Computed values

rock-salt ZrN [Fm-3m]
functional: PET-MAD corrected by r2SCAN, by thermodynamic integration
Tm: 3789 K
ΔH_fus (DFT-corrected potential): 124.0 kJ/mol
solid-to-liquid volume change predicted by a DFT-corrected ML potential: 26.7 %
experimental value: melting point = 2980 °C (approximate)